Calculated properties

Crystal; Space group; Theory; Remark; Result
Mg3AlN3; R3m; r2SCAN meta-GGA; -; "cell volume (hexagonal axes) 247.6 Å³; number of formula units Z 3"
PbWF6; R-3; PET-OMat-S (machine-learned potential); doubtful: it relaxed to a cell whose proportions differ from the given one's by over 8%; "volume of the conventional unit cell (hexagonal axes, 24 atoms) 505.1 Å³; volume per atom 21.05 Å³"
Ba3CaRh4Ge4H4; P4/mmm; r2SCAN meta-GGA; -; "unit cell volume 316.0 Å³; number of formula units Z 1; volume per atom 19.75 Å³"
SnSi2Ge3; P3m1; PET-OMAD-S (machine-learned potential); -; "unit-cell volume (Z = 1) 141.0 Å³; volume per atom 23.50 Å³"
YFe2Ni; R-3m; r2SCAN meta-GGA; -; cell volume (hexagonal axes, Z = 9) 553.7 Å³
ZrTaCSi; R3m; MACE-MPA-0 (machine-learned potential); -; "unit cell volume (hexagonal axes) 180.3 Å³; number of formula units Z 3"
CsAs; Cmcm; PET-OMat-S (machine-learned potential); -; "unit cell volume 318.7 Å³; number of formula units Z 4"
AgPuSe2; P-42_1m; r2SCAN+rVV10; -; unit-cell volume (8 atoms) 203.5 Å³
SmTiFe11C; Imm2; GGA-PBE; -; "unit cell volume 354.2 Å³; number of atoms in the cell 28"
Cu2Zn3O5; I-4m2; r2SCAN+U; -; cell volume V (Z = 2) 228.8 Å³
Ir2O3F; R-3m; r2SCAN meta-GGA; -; cell volume (hexagonal axes, Z = 6) 444.6 Å³
BaCuOF; P4/nmm; SevenNet-0 (machine-learned potential); -; "volume of the unit cell 130.4 Å³; number of formula units Z 2"